compound & space group & method & result \\
\hline
yttrium copper tin selenide YCuSnSe$_3$ & P2$_1$/m & r2SCAN meta-GGA & mean Y Bader volume 15.0 Å³; mean Cu Bader volume 14.6 Å³; mean Sn Bader volume 25.2 Å³; mean Se Bader volume 31.0 Å³ \\
YCuAl$_3$ intermetallic & Pnma & r2SCAN meta-GGA & mean Y Bader volume 16.8 Å³; mean Cu Bader volume 26.0 Å³; mean Al Bader volume 15.4 Å³ \\
C$_{17}$H$_{16}$N$_2$ & I4$_1$ & r2SCAN+rVV10 & mean C Bader volume 10.5 Å³; mean H Bader volume 7.0 Å³; mean N Bader volume 17.0 Å³ \\
Sc$_4$Mg$_5$Pd$_2$ intermetallic & P2/m & r2SCAN meta-GGA & mean Sc Bader volume 15.0 Å³; mean Mg Bader volume 22.4 Å³; mean Pd Bader volume 35.9 Å³ \\